Calculated properties

When trigonal CaF₆Zr (space group No. 163) is calculated with r2SCAN+rVV10, the volume of the conventional unit cell is 249.8 Å³ and the number of atoms in the cell is 16.